Simulation summary

vdW-DF2 gives a FeRh2Pt(100) slab [I-4m2] (7.6 Å film) a work function of 5.34 eV.
r2SCAN+rVV10 gives Tl2CuGeCl5 [Cmc21] an energy above hull of 44 meV/atom, a cohesive energy of 3.15 eV/atom, a density of 5.18 g/cm³ and a formation energy with spin-orbit coupling of -0.951 eV/atom.
r2SCAN gives MnRuPdAl [F-43m] a magnetic moment of 0.00 μB per atom.
MACE-MPA-0 (machine-learned potential) predicts that NiCu3Al4 [P4/mmm] (remark: doubtful: it relaxed to a cell whose proportions differ from the given one's by over 8%) has a lowest optical phonon at the zone centre (negative if imaginary) of 78.40 cm⁻¹.